Simulation summary

With r2SCAN + SOC, we obtain for C8H11BO4 (P-1) a valence-band spin-splitting energy of 0.00 meV, a k-linear spin-splitting coefficient of the valence band of 0.00 eV Å, a conduction-band spin splitting of 0.00 meV and a k-linear conduction-band spin-splitting coefficient of 0.00 eV Å.

Calculations on tetragonal bismuth oxychloride with PBEsol yield a ΔEf of -1.3 eV/atom. In the lab, BiOCl (P4/nmm) shows a formation enthalpy of -87.3 kcal/mol (298 K).

Calculations on Ca6N2Se3 (R-3c) with r2SCAN yield a band-gap shift per unit pressure of 53.4 meV/GPa, a theoretical volume deformation potential of the band gap aV of -3.01 eV, a theoretical direct band gap deformation potential ∂Eg,dir/∂ln V of -3.01 eV and a modulus of hydrostatic compression of 56.4 GPa.

With PBEsol, we obtain for YLiGe (P-62m) a mean formation energy of a set of vacancies of 2.08 eV.

Calculations on CuTa3 (Cmmm) with r2SCAN yield a real part ε1 of the complex permittivity for 633 nm light of -11 and an ε2 at 633 nm of 15.

Calculations on C16H12N4O22Rb2U (P-1) with r2SCAN+U yield a volume of 12 Å³/atom.

Calculations on Cr5Te2Se6 (C2/m) with r2SCAN yield a ρλ along the worst axis of 54.6 ×10⁻¹⁶ Ω m² and a transport spin polarization Pt of 68 %.

With r2SCAN, we obtain for Zn3Ca (Pnma) a L* of 83, a CIELAB a* of 3, a b* value of 0.00 and a C* of 3.

With rVV10, we obtain for C14H14N4O4 (P-1) (+3% biaxial strain in the (100) plane) a strain-induced change in total energy of 0.576 meV atom⁻¹ and a mean biaxial stress (tension positive) of 0.278 GPa.

With HSE06, we obtain for electrons in PrP5 (praseodymium pentaphosphide) (P21/m) a (PF/τ)_max (300 K) of 3.3 ×10¹⁰ W/(m K² s), a (PF/τ)_max (600 K) of 9.8 ×10¹⁰ W/(m K² s) and a (PF/τ)_max (900 K) of 19 ×10¹⁰ W/(m K² s).

Calculations on Ga2ZnAu4 (R-3m) with r2SCAN yield an EFG Vzz (Ga) of 1.03 ×10²¹ V/m², a gallium electric field gradient (EFG) asymmetry parameter of 0.00, a magnitude of CQ(Ga) of 4.27 MHz and a highest Ga NQR frequency of 2.14 MHz.

Calculations on AuIn5Se8 (F-43m) with r2SCAN+rVV10 yield an average phonon wavenumber of 125 cm^-1, a θD (from mean phonon frequency) of 240 K, a largest phonon band gap of 0 cm^-1, a zero-point vibrational energy (ZPVE) of 23.3 meV atom⁻¹ and a constant-volume specific heat capacity at 298 K of 0.240 J g⁻¹ K⁻¹.